Q: What does r2SCAN meta-GGA give for Al2Pt3Sr (space group P6/mmm, #191)?
A: The product of resistivity and electron mean free path along the least favourable axis is 36.4 ×10⁻¹⁶ Ω m².

Task: estimate the r2SCAN meta-GGA result for GaAlP2O8 (space group C2, #5).
Answer: ε(0) 4.2

Task: estimate the r2SCAN meta-GGA result for K5Nb(CN)8 (space group I-4).
Answer: formation energy relative to the convex hull 141 meV per atom, cohesive energy 5.33 eV/atom and density ρ 2.14 g cm⁻³

Task: estimate the r2SCAN meta-GGA result for SnBeAg2S4 (space group I-42m, #121).
Answer: average on-site force constant of Ag 47 N/m, average on-site force constant of Be 111 N/m, average on-site force constant of Sn 215 N/m and average on-site force constant of S 137 N/m

Task: estimate the DFT (PBEsol) result for BaMoO4 (space group Cmcm).
Answer: lowest optical phonon frequency at Γ (imaginary shown as negative) 23.06 cm⁻¹, one-third of the trace of the high-frequency dielectric tensor 3.194, Tr(κ_L)/3 at 300 K 2.457 W/m-K, directionally averaged lattice thermal conductivity at 300 K without isotope scattering 2.465 W/m-K and directionally averaged long-wavelength refractive index 1.787

Task: estimate the r2SCAN+rVV10 with HSE06 band edges result for a substitutional vanadium impurity at the Ge site in ordered GeSe0.5S0.5 (space group Pmc21, #26) (2b position, fractional coordinates 0.5, 0.36, 0.25, optimal growth conditions for forming the defect) (remark: further charges may be stable).
Answer: defect formation energy at the valence band maximum (q = -3) 5.93 eV

Task: estimate the r2SCAN+U result for Fe4La2SrBa5O15 (space group Cc, #9).
Answer: mean atomic volume 15.8 A^3/atom

Q: What does AM05 give for TlFe2Te3 (space group Cmcm, #63) (+−+− spin arrangement)?
A: The DOS within ~0.4 eV of E_F is 0.675 states/eV per atom, the max. atomic spin moment m_s is 2.052 μ_B and the relative energy ΔE (FM start = 0) is -32.69 meV per Fe atom.

Q: What does r2SCAN meta-GGA give for Ni3Ba2N2 (space group Aea2, #41)?
A: The heat of formation is -0.49 eV/atom.

Task: estimate the r2SCAN with HSE06's opening result for a-SiO2/largely crystalline HfO2 with a mixed CaO_x–SnO_x layer (50% Ca, 50% Sn) (remark: a learned potential made the glass).
Answer: calculated band gap E_g of the slab 3.854 eV

Task: estimate the r2SCAN meta-GGA result for Rh2La5Ge5 (space group C2/m, #12).
Answer: ε_1 at 633 nm 3.1 and imaginary part of the dielectric function at 633 nm 15

Q: What does r2SCAN meta-GGA give for In2Ti5Sb (space group I4/mmm, #139)?
A: The hyperbolic bandwidth is 0.00 eV and the absorptive part ε_2 of the interband dielectric function averaged from 800 to 2500 nm is 40.